Simulation summary

With r2SCAN+rVV10, we obtain for YCl3 (C2/m) a conventional cell volume of 479.4 Å³ and a number of formula units Z of 4. With LDA, we obtain for ZnSnN2 (P3m1) a conventional cell volume (Z = 1) of 52.66 Å³ and a volume per atom of 13.16 Å³. With vdW-DF3-opt2, we obtain for PdAuIn2 (P4/mmm) a conventional cell volume (4 atoms) of 75.43 Å³. With PBEsol, we obtain for Ba2TiSnO6 (Fm-3m) a conventional cell volume (Z = 4) of 532.2 Å³ and a volume per atom of 13.31 Å³.